PbAl3 [Pm-3m, cubic] | PBEsol (remark: doubtful: the cell and its end members may not have kept one structure) | mixing energy relative to Pb and Al in the Fm-3m structure 285.1 meV per atom